First-principles data

DFT-r2SCAN gives VP4 [C2/c] (-1.6% biaxial strain in the (100) plane) a lowest optical phonon frequency at Γ (imaginary shown as negative) of 164.4 cm^-1.